1. SnAl₂Sr₃O₉ (space group No. 164): DFT (r2SCAN) bulk modulus 164 GPa